Task: estimate the r2SCAN+rVV10 result for GeSbBr$_8$ [C2].
Answer: unit cell volume (Z = 4) 1347 Å³

Q: What does GGA-PBEsol give for CuSnBi [P6$_3$mc]?
A: The unit cell volume (Z = 2) is 143.4 Å³ and the volume per atom is 23.90 Å³.

Q: What does r²SCAN give for Mg$_7$InSn$_2$ [I4/mmm]?
A: The unit cell volume (Z = 2) is 487.2 Å³.

Q: What does r2SCAN+D4 give for MgLa4Al [P4/mmm]?
A: The unit cell volume (Z = 1) is 188.1 Å³.

Q: What does GGA-PBEsol give for K4SrSe2I2 [P4/mmm]?
A: The unit cell volume (9 atoms) is 407.6 Å³ and the volume per atom is 45.29 Å³.

Task: estimate the r2SCANh result for In$_3$AsTe$_3$ [Cm].
Answer: unit cell volume (Z = 2) 478.2 Å³

Task: estimate the r2SCAN+rVV10 result for VO$_2$F [P2$_1$].
Answer: unit cell volume 99.44 Å³ and number of formula units Z 2

Task: estimate the r²SCAN result for Zn$_2$SnSe$_4$ [I$\bar{4}$2m].
Answer: unit cell volume (14 atoms) 361.5 Å³

Task: estimate the optB86b-vdW result for WN$_2$ [R$\bar{3}$m].
Answer: unit cell volume (hexagonal axes) 88.62 Å³, number of formula units Z 3 and volume per atom 9.847 Å³

Q: What does r²SCAN give for CoNiPd [C2/m]?
A: The unit cell volume (12 atoms) is 146.6 Å³.

Task: estimate the SCAN result for Sc2GeSe [R-3m].
Answer: unit cell volume (hexagonal axes) 249.6 Å³, number of formula units Z 3 and volume per atom 20.80 Å³

Task: estimate the GGA-PBEsol result for CuGaS$_2$ [P6$_3$/mmc].
Answer: unit cell volume 151.6 Å³, number of formula units Z 2 and volume per atom 18.95 Å³